First-principles data

Compound; Space group; Theory; Result
TaCrAl10; P312; DFT-LDA; "conventional cell volume 177.4 Å³; number of atoms in the cell 12"
monoclinic Se6Sn3Y; P2_1/m; r2SCAN+rVV10; conventional cell volume (20 atoms) 520.0 Å³
trigonal Al2LaNi2Sc; P-3m1; SOGGA; "conventional cell volume 109.2 Å³; number of atoms in the cell 6; volume per atom 18.20 Å³"
tetragonal C4HfZr4; I4/m; r²SCAN; "conventional cell volume 260.3 Å³; number of formula units Z 2; volume per atom 14.46 Å³"